Compound; Symmetry; Case; Method; Remark; WF [eV]; measured
YNiGe2; Cmcm; (131) surface, ending in Ni over Ge; DFT (r2SCAN); -; 4.1; -
AuAsO4; C2/c; (021) surface, ending in O over half a plane of Au and As; DFT (r2SCAN); -; 7.9; -
TaB; Cmcm; (010) surface; DFT (r2SCAN); -; 4.8; TaB (Cmcm): work function = 2.89 eV
monoclinic Zr8N5; C2/m; (310) surface plane; DFT (r2SCAN); -; 3.3; -
rhombohedral SnInCo3S2; R-3m; (01-12) surface plane, CoInSn termination above S; DFT (r2SCAN); -; 4.3; -
Pd2Cu7; P-31m; (0001) surface, 12.5 Å film; hybrid DFT (HSE06); doubtful; 4.5; -
AuRhFe2; -; thin (100)-oriented layer, film thickness ca. 8 Å, Miller indices {110} in the underlying tetragonal lattice, Ag substitution at the outermost Au positions; DFT (r2SCAN); -; 4.5; -
CuAl2-type Mo2B; -; (110) surface plane, 2 Mo termination above Mo; DFT (r2SCAN); -; 4.7; -
YMgAl; P-62m; (0001) surface, ending in Y3Al over Mg3Al2; DFT (r2SCAN); -; 3.5; -
CaPr2Sn2; P4/mbm; (211) surface; DFT (r2SCAN); -; 3.2; -
rhombohedral MoNb4Ti2Hf; R-3m; (10-17) surface plane; DFT (r2SCAN); -; 3.6; -
tetragonal RhU2C2; I4/mmm; (001) surface plane, film 18.5 angstroms in thickness; optB86b-vdW; -; 3.3; -
orthorhombic ZnPdLaCa; Amm2; (100) surface plane, LaZn termination above CaPd; DFT (r2SCAN); -; 2.9; -
In4GaTe3Se2; R-3m; (11-20) surface, 6.3 Å film; DFT (PBEsol); -; 4.6; -
hexagonal Sb2Te; P-3m1; (0001) surface, ending in Te over Sb; r2SCAN+rVV10; -; 4.5; -
PdGe2; Fm-3m; (110) surface, ending in PdGe2 over PdGe2; DFT (r2SCAN); -; 4.7; -
hexagonal GaFeMn; P63/mmc; (11-20) surface plane; DFT (r2SCAN); -; 4.7; -
AlB2-type CrB2; P6/mmm; (10-11) surface plane, film 5.8 angstroms in thickness; hybrid DFT (HSE06); doubtful; 4.9; CrB2 (P6/mmm): work function = 3.1 eV (thermionic emission)
tetragonal AuRhNb; I4mm; (110) surface plane, film 7.1 angstroms in thickness; DFT (r2SCAN); -; 4.8; -
AlB2-type MgB2; -; (10-11) surface plane; DFT (r2SCAN); -; 3.5; -
tetragonal NiHoB4; I4/mmm; (110) surface plane, a half-occupied layer of B termination above Ni; DFT (r2SCAN); -; 4.9; -
hexagonal Ir3Ta2Ti3O; P63/mcm; (11-22) surface plane; DFT (PBEsol); -; 4.3; -
NbMn2; P63/mmc; (10-11) surface, ending in Nb over NbMn; DFT (r2SCAN); -; 4.1; -
tetragonal PtLaSr2; P4/nmm; (001) surface plane, Sr termination above Pt; DFT (r2SCAN); -; 2.5; -